Crystal & System & Method & Remark & Result \\
\hline
antifluorite potassium telluride & Sb_Te, in the growth limit that most favours this defect & r²SCAN+rVV10 with HSE06 band edges & - & formation energy at the VBM for charge state +2 0.49 eV; formation energy at the VBM for charge state +1 0.20 eV; formation energy at the VBM for charge state 0 0.77 eV; formation energy at the VBM for charge state -1 2.73 eV \\
sinnerite (Cu6As4S9) & V_As, 1a site at x = 0.26, y = 0.75, z = 1.0, growth conditions giving the lowest defect formation energy & r²SCAN with HSE06 band edges & further charges may be stable & formation energy at the VBM for charge state +1 1.45 eV; formation energy at the VBM for charge state -1 1.77 eV; formation energy at the VBM for charge state -3 2.77 eV \\